{"compound": "Mg₃Ru₂ intermetallic", "space_group": "P4₁32", "method": "PBE", "unit-cell volume [Å³]": 335.8, "number of formula units Z": 4}
{"compound": "Mo2Rh3", "space_group": "P-3m1", "method": "PBEsol", "conventional cell volume (Z = 2) [Å³]": 144.1}